DFT results

ordered SrSe0.75S0.25 [Pm-3m, no. 221]; WC; unit cell volume (8 atoms) 233.9 Å³; volume per atom 29.24 Å³
V2CSn [R-3m, no. 166]; HSE06; unit cell volume (hexagonal axes) 163.0 Å³; number of atoms in the cell 12
LiRh3Zn4 [I4/mmm]; r2SCAN; unit cell volume (16 atoms) 212.0 Å³
GaSbSe [Pm]; LDA; unit cell volume (6 atoms) 167.9 Å³; volume per atom 27.98 Å³